Compound, Space group, System, Method, Result
NpAuKSe₃, Cmcm, -, r2SCAN+rVV10, magnitude of ms(Np) with SOC 2.95 μ_B; net spin magnetic moment including spin–orbit interaction 2.88 μB per formula unit
Ru₂HoP₂, I4/mmm, -, r²SCAN, unscreened Drude plasma energy 4.39 eV; lowest bare plasma energy over all polarisations 3.80 eV; lowest plasmon excitation energy 20.93 eV; solar absorptivity of the opaque material 48 %; daylight transmission at 10 nm thickness 32 %; hyperbolic bandwidth 0.00 eV
Ti₂ZrS₃Se₃, P3m1, -, r2SCAN+D3(BJ), heat of formation -1.5 eV atom⁻¹
ThBaK₂S₄, P2/m, -, r2SCAN+rVV10, energy above the hull (EAH) 31 meV atom⁻¹; cohesive energy Ec 4.91 eV atom⁻¹; density ρ 3.99 g/cm^3; formation energy E_f calculated with spin–orbit coupling (SOC) -2.070 eV atom⁻¹
CaSbCl6, C2/m, -, r2SCAN+rVV10, energy above the hull (EAH) 93 meV atom⁻¹; cohesive energy Ec 3.19 eV atom⁻¹; density ρ 2.82 g/cm^3; formation energy E_f calculated with spin–orbit coupling (SOC) -1.570 eV atom⁻¹
TaRbF₆, Fm3̄m, -1% strain applied along the [001] axis, HSE06+BSE, binding energy of the first direct exciton 4.899 eV; energy of the first bright exciton 5.200 eV; n_BSE(589 nm) 1.394
Be₁₇Ta₂, R3̄m, -, r²SCAN, stiffness coefficient c11 374 GPa; stiffness coefficient c12 44.9 GPa; stiffness coefficient c13 27.1 GPa; stiffness coefficient c33 391 GPa; stiffness coefficient c44 166 GPa; stiffness coefficient c14 -9.7 GPa
InAgMg, P6̄2m, -, r²SCAN, In quadrupolar coupling constant CQ (absolute value) 113 MHz; frequency of the uppermost In NQR line 18.5 MHz